DFT results

When Ga$_{4}$LuN$_{5}$ [I4/m, #87] is calculated with r2SCAN+D3(BJ)-ATM, the cell volume per atom is 10.3 A^3/atom.